First-principles data

crystal, space group, method, reflectivity at 450 nm [%], reflectivity at 550 nm [%], reflectivity at 633 nm [%], reflectivity at 650 nm [%]
La5Se6, "C2/m, monoclinic", r2SCAN+rVV10, 14, 17, 11, 10
Zn3Al4, "C2/m, monoclinic", r2SCAN meta-GGA, 89, 89, 88, 88
Cu2Ag2Zn3, "C2/m, monoclinic", r2SCAN meta-GGA, 55, 68, 84, 86
Zr5Au3B, "P6_3/mcm, hexagonal", r2SCAN meta-GGA, 51, 57, 64, 64
Ba2Au5Zn5, "Pmmm, orthorhombic", r2SCAN meta-GGA, 62, 71, 74, 74
RhPtSb4, "P2_1/c, monoclinic", r2SCAN meta-GGA, 57, 56, 54, 54
Sc2RhPtAl4, "Amm2, orthorhombic", r2SCAN meta-GGA, 47, 51, 55, 56
La2RuAgN, "P4/mmm, tetragonal", r2SCAN meta-GGA, 46, 57, 60, 59
CaZnPb, "P6_3mc, hexagonal", r2SCAN meta-GGA, 67, 69, 61, 59
LaMgIr2Ge2, P-3m1, r2SCAN meta-GGA, 46, 48, 53, 53
Ti6SiTe2, P-62m, r2SCAN meta-GGA, 46, 56, 58, 58
CsOsRhP2, "I-4m2, tetragonal", r2SCAN meta-GGA, 40, 39, 40, 40